Simulation summary

HSE06 predicts that the (100) facet of RbNaS (P4/nmm) (outermost layer RbNaS, subsurface RbNaS, from the bulk band edges) has an E_vac − E_CBM of 0.88 eV.
HSE06 gives the (110) surface of SrCaSn2O6 (Pmn21) (ending in Sr (out of SrO) over O, O (out of SrO) and O, from the bulk band edges) an E_vac − E_CBM of 3.45 eV.
HSE06 predicts that the (100) surface of BaLaMgRuO6 (I-4) (ending in 2 O over BaLaMgRuO2, from the bulk band edges) has an E_vac − E_CBM of 4.17 eV.
HSE06 gives the (101) facet of MgTiN₂ (I4₁/amd) (outermost layer MgN, subsurface TiN, from the bulk band edges) an E_vac − E_CBM of 3.25 eV.